NiCo (Pmma), at 20 GPa | LDA (VWN) | net magnetic moment: 1.12 μB per atom [measured: Co0.5Ni0.5 (alloy, fcc, Fm-3m) at ambient pressure: saturation moment per atom 1.173 μB (298 K)]